rhombohedral In₂Al₃As₃P₂ [R3m] (+0.5% biaxial strain parallel to (0001)) was studied in RS-DDH, where its theoretical lowest direct band-gap energy E_dir equals 2.019 eV.
3R-MoSe2 [R3m] (-2% uniaxial strain along [11-20]) was studied in M11, where its theoretical lowest direct band-gap energy E_dir equals 6.164 eV. Measurements on unstrained MoSe2 (P63/mmc) find a smallest direct gap of 1.57 eV (300 K, A exciton transition energy, exciton binding not added).